{"compound": "LaAg3Al2", "space_group": "P6/mmm, No. 191", "method": "DFT-HSE06", "conventional cell volume [Å³]": 123.2, "number of formula units Z": 1}
{"compound": "Cd2Zn3S2Se3", "space_group": "Cm, No. 8", "method": "PET-OMat-S (machine-learned potential)", "conventional cell volume [Å³]": 492.1, "number of atoms in the cell": 20}
{"compound": "Rh2Ni2AsP", "space_group": "P4mm, No. 99", "method": "PET-OMat-S (machine-learned potential)", "cell volume V (6 atoms) [Å³]": 76.42, "volume per atom [Å³]": 12.74}
{"compound": "Ba2SnS4", "space_group": "Ama2, No. 40", "method": "r²SCAN+rVV10", "unit cell volume [Å³]": 838.3, "number of atoms in the cell": 28}